{"formula": "GeLa2Pt2Si3", "sg": "Amm2, no. 38", "xc": "rev-vdW-DF2", "remark": "doubtful: it includes the strain energy of another functional's geometry", "energy of mixing ΔE_mix (reference states: LaPtGe2 and LaPtSi2, both in space group Cmcm) [meV atom⁻¹]": -19.81}